crystal, symmetry, method, result
Hf₃V₂C₂N₃, R3m, MACE-MPA-0 (machine-learned potential), "volume of the unit cell (hexagonal axes, Z = 3) 323.7 Å³"
Cs₃AuSeS, R3c, PET-OMAD-S (machine-learned potential), "volume of the unit cell (hexagonal axes, Z = 6) 1465 Å³"
HfOSe, P4/nmm, r2SCAN meta-GGA, volume of the unit cell 88.62 Å³; number of atoms in the cell 6
hexagonal BaVS₃, P6₃/mmc, MACE-MPA-0 (machine-learned potential), volume of the unit cell 219.5 Å³; number of atoms in the cell 10
rock salt InSb, -, r2SCAN meta-GGA, volume of the unit cell (Z = 4) 225.9 Å³
InPbI₂Br, Cm, DFT (PBEsol), volume of the unit cell 781.4 Å³; number of formula units Z 4
ReSSe, R3m, DFT-LDA, volume of the unit cell (hexagonal axes) 159.7 Å³; number of atoms in the cell 9
RbTl2InBr6, R-3, r2SCAN+rVV10, volume of the unit cell (hexagonal axes) 1091 Å³; number of formula units Z 3
AlB2-type YSi₂, -, HISS, volume of the unit cell 56.17 Å³; number of formula units Z 1; volume per atom 18.72 Å³
Sb₄ScBi₃Se₆Te₆, Pm, r2SCAN+D3(BJ), volume of the unit cell 607.0 Å³; number of atoms in the cell 20
ordered Sb₂S₁.₅Te₁.₅, P2₁/m, PBE+D3(BJ), volume of the unit cell 558.9 Å³; number of atoms in the cell 20
ordered SnSe₀.₄Te₀.₆, R3̄m, PET-MAD-S 1.6 (machine-learned potential), "volume of the unit cell (hexagonal axes, 30 atoms) 912.9 Å³; volume per atom 30.43 Å³"
intermetallic Mn₂PdPtNi₄, Pmm2, DFT (PBEsol), volume of the unit cell 96.31 Å³; number of formula units Z 1
Fe₂Ni₃S₂ (iron nickel sulfide), R3̄m, DFT (PBEsol), "volume of the unit cell (hexagonal axes, 21 atoms) 265.2 Å³"
Ta₂SiGe₃, Amm2, r2SCAN meta-GGA, volume of the unit cell 188.3 Å³; number of formula units Z 2
Nb3WO8, C2/m, r2SCAN meta-GGA, volume of the unit cell (Z = 2) 278.0 Å³
intermetallic Ni₄AgAuSn₂, R3m, DFT (PBEsol), "volume of the unit cell (hexagonal axes, 24 atoms) 347.3 Å³"
cubic diamond (C), -, DFT (PBEsol), volume of the unit cell 44.99 Å³; number of atoms in the cell 8
TlCuCoWO₆, P1̄, r2SCAN+U, volume of the unit cell 277.6 Å³; number of atoms in the cell 20
wulfenite (PbMoO₄), -, vdW-DF-C09, volume of the unit cell 352.6 Å³; number of formula units Z 4
HgO, P3221, rVV10, volume of the unit cell 102.7 Å³; number of formula units Z 3; volume per atom 17.11 Å³
K2Ba2TeO6, C2/c, r2SCAN0, volume of the unit cell 749.3 Å³; number of formula units Z 4
Ba2InPbP, P21/m, r2SCAN+rVV10, volume of the unit cell (10 atoms) 369.8 Å³; volume per atom 36.98 Å³
Lu₂Sc₂S₃O₄, Amm2, HSE06 hybrid DFT, volume of the unit cell (Z = 2) 330.4 Å³; volume per atom 15.02 Å³